DFT results

compound	space group	system	theory	WF [eV]	lab value
cubic Ru2HfSi	Fm-3m	(110) slab, terminated by Ru2HfSi over Ru2HfSi	DFT-r2SCAN	4.18	-
orthorhombic Li6Sr5	Cmmm	(081) slab	DFT-r2SCAN	2.73	-
hcp tin	-	(11-20) slab, 10.1 Å film	DFT-PBEsol	4.03	Sn (I41/amd): work function = 4.3 eV (clean surface)
orthorhombic MgIrIn	Pmmm	(001) slab	DFT-r2SCAN	4.14	-
tetragonal ScZn2Ge	P4/mmm	(111) slab	r2SCAN+rVV10	4.15	-
tetragonal TiZn	P4/mmm	(101) slab, 4.5 Å film	r2SCAN+rVV10	4.37	-
tetragonal Ni4Pd	I4/m	(101) slab	r2SCAN+rVV10	4.51	-
cubic MgAl7	Fm-3m	(111) slab, terminated by MgAl3 over 4 Al	DFT-r2SCAN	3.83	-